With HSE06, we obtain for Bi1 Br6 Mg1 Na1 [P-31c] a calculated band gap of 4.22 eV.
With Stillinger-Weber (force field), we obtain for Cd1 Te4 Zn3 [P-4m2] (+0.8% biaxial strain in the (001) plane) a volume of 29.9 Å³/atom.